Calculated properties

[r2SCAN] Ba2 Ga1 Sn2 (space group C2/m): energy above the ground-state hull = 57 meV per atom, cohesion energy = 3.37 eV atom⁻¹, electronic density of states at the Fermi level N(EF) = 0.32 per eV per atom, γ_bare = 3.75 mJ/(mol K²), density = 5.69 g/cm³, formation energy per atom including spin-orbit coupling = -0.687 eV atom⁻¹
[r2SCAN] Ca5B3N6 (space group Im-3m): energy above the ground-state hull = 41 meV per atom, cohesion energy = 5.39 eV atom⁻¹, electronic density of states at the Fermi level N(EF) = 0.38 per eV per atom, γ_bare = 12.5 mJ/(mol K²), density = 2.66 g/cm³
[r2SCAN] SrCu2Al2 (space group P4/nmm): energy above the ground-state hull = 83 meV per atom, cohesion energy = 3.58 eV atom⁻¹, electronic density of states at the Fermi level N(EF) = 0.49 per eV per atom, γ_bare = 5.80 mJ/(mol K²), density = 4.64 g/cm³
[r2SCAN] FePt4 (space group C2): energy above the ground-state hull = 89 meV per atom, cohesion energy = 5.64 eV atom⁻¹, electronic density of states at the Fermi level N(EF) = 0.61 per eV per atom, γ_bare = 7.25 mJ/(mol K²), density = 18.63 g/cm³, formation energy per atom including spin-orbit coupling = -0.149 eV atom⁻¹
[r2SCAN] As1 V1 (space group P-6m2): energy above the ground-state hull = 147 meV per atom, cohesion energy = 4.28 eV atom⁻¹, electronic density of states at the Fermi level N(EF) = 0.30 per eV per atom, γ_bare = 1.42 mJ/(mol K²), density = 6.97 g/cm³; vs experimental value: As1 V1 (Pnma): density 6.28 g/cm³
[r2SCAN] LaCu2Au4 (space group I4/mmm): energy above the ground-state hull = 73 meV per atom, cohesion energy = 4.04 eV atom⁻¹, electronic density of states at the Fermi level N(EF) = 0.57 per eV per atom, γ_bare = 9.31 mJ/(mol K²), density = 13.5 g/cm³, formation energy per atom including spin-orbit coupling = -0.416 eV atom⁻¹
[r2SCAN] Al12 Si1 (space group Im-3): energy above the ground-state hull = 128 meV per atom, cohesion energy = 3.55 eV atom⁻¹, electronic density of states at the Fermi level N(EF) = 0.41 per eV per atom, γ_bare = 12.6 mJ/(mol K²), density = 2.71 g/cm³
[r2SCAN] Bi1 Mg1 Ni1 (space group P4/nmm): energy above the ground-state hull = 49 meV per atom, cohesion energy = 3.04 eV atom⁻¹, electronic density of states at the Fermi level N(EF) = 0.46 per eV per atom, γ_bare = 3.24 mJ/(mol K²), density = 8.22 g/cm³, formation energy per atom including spin-orbit coupling = -0.130 eV atom⁻¹
[r2SCAN] La9 Mg2 Y1 (space group P4/mmm): energy above the ground-state hull = 39 meV per atom, cohesion energy = 3.59 eV atom⁻¹, electronic density of states at the Fermi level N(EF) = 1.17 per eV per atom, γ_bare = 33.1 mJ/(mol K²), density = 5.48 g/cm³
[r²SCAN+rVV10] P1 Se3 Te3 Y8 (space group R-3m): energy above the ground-state hull = 67 meV per atom, cohesion energy = 5.28 eV atom⁻¹, electronic density of states at the Fermi level N(EF) = 0.34 per eV per atom, γ_bare = 12.0 mJ/(mol K²), density = 5.53 g/cm³, formation energy per atom including spin-orbit coupling = -1.683 eV atom⁻¹
[r2SCAN] Ca3YCo8P8 (space group P4/mmm): energy above the ground-state hull = 1 meV per atom, cohesion energy = 4.66 eV atom⁻¹, electronic density of states at the Fermi level N(EF) = 0.41 per eV per atom, γ_bare = 19.2 mJ/(mol K²), density = 5.53 g/cm³
[r2SCAN] Pt1 Si2 Sr1 (space group R-3m): energy above the ground-state hull = 58 meV per atom, cohesion energy = 4.99 eV atom⁻¹, electronic density of states at the Fermi level N(EF) = 0.27 per eV per atom, γ_bare = 2.52 mJ/(mol K²), density = 6.80 g/cm³, formation energy per atom including spin-orbit coupling = -0.778 eV atom⁻¹
[r2SCAN] Ge2 Ir1 Rh1 Zn4 (space group P-6m2): energy above the ground-state hull = 15 meV per atom, cohesion energy = 3.57 eV atom⁻¹, electronic density of states at the Fermi level N(EF) = 0.18 per eV per atom, γ_bare = 3.36 mJ/(mol K²), density = 9.53 g/cm³, formation energy per atom including spin-orbit coupling = -0.291 eV atom⁻¹
[r²SCAN+rVV10] Fe1 Nb1 S5 (space group P21/m): energy above the ground-state hull = 84 meV per atom, cohesion energy = 4.59 eV atom⁻¹, electronic density of states at the Fermi level N(EF) = 0.21 per eV per atom, γ_bare = 3.43 mJ/(mol K²), density = 3.85 g/cm³
[r2SCAN] Rb5Hg3F12 (space group P-62m): energy above the ground-state hull = 3 meV per atom, cohesion energy = 3.03 eV atom⁻¹, electronic density of states at the Fermi level N(EF) = 0.39 per eV per atom, γ_bare = 18.6 mJ/(mol K²), density = 5.31 g/cm³, formation energy per atom including spin-orbit coupling = -2.243 eV atom⁻¹
[r2SCAN] Pd1 Te6 Ti3 (space group R-3): energy above the ground-state hull = 27 meV per atom, cohesion energy = 3.93 eV atom⁻¹, electronic density of states at the Fermi level N(EF) = 0.48 per eV per atom, γ_bare = 11.3 mJ/(mol K²), density = 6.63 g/cm³, formation energy per atom including spin-orbit coupling = -0.747 eV atom⁻¹